DFT results

crystal; symmetry; theory; result
Nb2SbO6; C2/c; r2SCAN; "Vzz(Nb) 3.67 ×10²¹ V/m²; Nb-site field-gradient asymmetry parameter 0.66; Nb quadrupolar coupling constant CQ (absolute value) 28.4 MHz; highest ν_NQR(Nb) 4.56 MHz; Vzz(Sb) -35.4 ×10²¹ V/m²; Sb-site field-gradient asymmetry parameter 0.42"
Ir₃VHf₄; I4/mmm; r2SCAN; "Vzz(V) -0.08 ×10²¹ V/m²; V-site field-gradient asymmetry parameter 0.00"
MnCo₄Ba₅O₁₄; P2₁; r²SCAN+U; "Vzz(Mn) -1.66 ×10²¹ V/m²; Mn-site field-gradient asymmetry parameter 0.12; Mn quadrupolar coupling constant CQ (absolute value) 13.2 MHz; highest ν_NQR(Mn) 3.96 MHz"
ordered W₀.₅Mo₀.₅Be₂; P3̄m1; r2SCAN; "Vzz(W) -1.30 ×10²¹ V/m²; W-site field-gradient asymmetry parameter 0.00; Vzz(Mo) -1.77 ×10²¹ V/m²; Mo-site field-gradient asymmetry parameter 0.00; Mo quadrupolar coupling constant CQ (absolute value) 0.943 MHz; highest ν_NQR(Mo) 0.283 MHz"
InZnY₂; P4/mmm; r2SCAN; "Vzz(In) -5.39 ×10²¹ V/m²; In-site field-gradient asymmetry parameter 0.00; In quadrupolar coupling constant CQ (absolute value) 101 MHz; highest ν_NQR(In) 16.8 MHz"
Ti4SnSiC2; P-6m2; r2SCAN; "Vzz(Sn) -29.1 ×10²¹ V/m²; Sn-site field-gradient asymmetry parameter 0.00; Vzz(Si) -8.46 ×10²¹ V/m²; Si-site field-gradient asymmetry parameter 0.00; Vzz(C) 0.18 ×10²¹ V/m²; C-site field-gradient asymmetry parameter 0.00"
Zn₃Au₂AgSc₂; P4̄m2; r2SCAN; "Vzz(Sc) -0.53 ×10²¹ V/m²; Sc-site field-gradient asymmetry parameter 0.71; Sc quadrupolar coupling constant CQ (absolute value) 2.81 MHz; highest ν_NQR(Sc) 0.570 MHz"
AuPt₂Hf; Pmmn; r2SCAN; "Vzz(Hf) 8.04 ×10²¹ V/m²; Hf quadrupolar coupling constant CQ (absolute value) 655 MHz; highest ν_NQR(Hf) 139 MHz"
Au₂ZnSiTe₄; I4̄2m; r²SCAN+rVV10; "Vzz(Zn) 2.63 ×10²¹ V/m²; Zn-site field-gradient asymmetry parameter 0.00; Zn quadrupolar coupling constant CQ (absolute value) 7.75 MHz; highest ν_NQR(Zn) 2.32 MHz; Si-site field-gradient asymmetry parameter 0.00"
SnNi₉Ti₂; P4/mmm; r2SCAN; "Vzz(Ti) 0.25 ×10²¹ V/m²; Ti-site field-gradient asymmetry parameter 0.00; Ti quadrupolar coupling constant CQ (absolute value) 1.49 MHz; highest ν_NQR(Ti) 0.320 MHz; Vzz(Sn) 1.85 ×10²¹ V/m²; Sn-site field-gradient asymmetry parameter 0.00"
Co₂ZrHf₂; P4/mbm; r2SCAN; "Vzz(Hf) -16.2 ×10²¹ V/m²; Hf-site field-gradient asymmetry parameter 0.88; Hf quadrupolar coupling constant CQ (absolute value) 1317 MHz; highest ν_NQR(Hf) 258 MHz; Vzz(Zr) 11.3 ×10²¹ V/m²; Zr-site field-gradient asymmetry parameter 0.00"
Sn₄TeSe₄; I4/m; r²SCAN+rVV10; "Vzz(Sn) 3.99 ×10²¹ V/m²; Sn-site field-gradient asymmetry parameter 0.64; Vzz(Te) -51.9 ×10²¹ V/m²; Te-site field-gradient asymmetry parameter 0.00; Vzz(Se) -9.16 ×10²¹ V/m²; Se-site field-gradient asymmetry parameter 0.31"